ZrSnPtS6 [P3m1], +1% biaxial strain in the (0001) plane, other dimensions held by HSE06+D3 -> calculated E$_{g}$ 1.44 eV
InSbS$_{3}$ [C2/m], two-dimensional crystal, 1 ML by r²SCAN+D3(BJ) -> calculated E$_{g}$ 1.52 eV